r²SCAN+U run on Mn₅CrO₈ (No. 12) finished: E(VB) − E(VB−1) in the spin channel of the valence-band maximum = 0.01 eV
DFT-r2SCAN run on Ba₂HoCu₃O₆ (No. 123) finished: E(VB) − E(VB−1) in the spin channel of the valence-band maximum = 0.00 eV
DFT-r2SCAN run on BeCr₂S₄ (No. 227) finished: E(VB) − E(VB−1) in the spin channel of the valence-band maximum = 0.00 eV
DFT-r2SCAN run on Sr₂CuO₂(CO₃) (No. 87) finished: E(VB) − E(VB−1) in the spin channel of the valence-band maximum = 0.00 eV
DFT-r2SCAN run on Ca4FeN4 (Ibca) finished: E(VB) − E(VB−1) in the spin channel of the valence-band maximum = 0.10 eV
DFT-r2SCAN run on RaCoCm₂S₅ (No. 140) finished: E(VB) − E(VB−1) in the spin channel of the valence-band maximum = 0.15 eV
r²SCAN+U run on CoSnO3 (R-3) finished: E(VB) − E(VB−1) in the spin channel of the valence-band maximum = 0.00 eV
DFT-r2SCAN run on SrAlRuO6 (P312) finished: E(VB) − E(VB−1) in the spin channel of the valence-band maximum = 0.94 eV
r²SCAN+U run on FeOF (No. 14) finished: E(VB) − E(VB−1) in the spin channel of the valence-band maximum = 0.14 eV
r²SCAN+U run on CaMn₃(CO₃)₄ (No. 155) finished: E(VB) − E(VB−1) in the spin channel of the valence-band maximum = 0.01 eV
r²SCAN+U run on Ca₂Fe₂O₅ (No. 55) finished: E(VB) − E(VB−1) in the spin channel of the valence-band maximum = 0.00 eV
DFT-r2SCAN run on Sr2Np2N5 (Ima2) finished: E(VB) − E(VB−1) in the spin channel of the valence-band maximum = 0.00 eV
r²SCAN+U run on BaSr₂Fe₂O₆ (No. 139) finished: E(VB) − E(VB−1) in the spin channel of the valence-band maximum = 0.00 eV
r²SCAN+U run on Fe₇O₂F₁₄ (No. 2) finished: E(VB) − E(VB−1) in the spin channel of the valence-band maximum = 0.01 eV, separation of the valence-band edges of the two spin channels = 0.81 eV
r²SCAN+U run on CsMnPuF6 (P312) finished: E(VB) − E(VB−1) in the spin channel of the valence-band maximum = 0.12 eV, separation of the valence-band edges of the two spin channels = 2.00 eV
r²SCAN+rVV10 run on CuCr(NH₃)₄O₄ (No. 15) finished: E(VB) − E(VB−1) in the spin channel of the valence-band maximum = 0.00 eV
r²SCAN+rVV10 run on TlGdS₂ (No. 166) finished: E(VB) − E(VB−1) in the spin channel of the valence-band maximum = 1.00 eV
r²SCAN+rVV10 run on Rh(O2)F4 (P-1) finished: E(VB) − E(VB−1) in the spin channel of the valence-band maximum = 0.03 eV
r²SCAN+U run on Na₂CeCl₅ (No. 63) finished: E(VB) − E(VB−1) in the spin channel of the valence-band maximum = 0.00 eV, separation of the valence-band edges of the two spin channels = 1.69 eV
r²SCAN+U+rVV10 run on CsTlMoCl₆ (No. 149) finished: E(VB) − E(VB−1) in the spin channel of the valence-band maximum = 0.50 eV
r²SCAN+U run on MnRhTaO₆ (No. 102) finished: E(VB) − E(VB−1) in the spin channel of the valence-band maximum = 0.00 eV
r²SCAN+U run on Mn₂(CO₃)₃ (No. 1) finished: E(VB) − E(VB−1) in the spin channel of the valence-band maximum = 0.56 eV
DFT-r2SCAN run on La₂MnTiS₆ (No. 14) finished: E(VB) − E(VB−1) in the spin channel of the valence-band maximum = 0.01 eV
r²SCAN+U run on low-temperature clinopyroxene LiVSi₂O₆ finished: E(VB) − E(VB−1) in the spin channel of the valence-band maximum = 0.00 eV
DFT-r2SCAN run on CaCuMg₁₄O₁₆ (No. 47) finished: E(VB) − E(VB−1) in the spin channel of the valence-band maximum = 0.65 eV
DFT-r2SCAN run on BaOsTeO6 (P312) finished: E(VB) − E(VB−1) in the spin channel of the valence-band maximum = 0.70 eV
r²SCAN+rVV10 run on CuPd₂F₆ (No. 15) finished: E(VB) − E(VB−1) in the spin channel of the valence-band maximum = 0.08 eV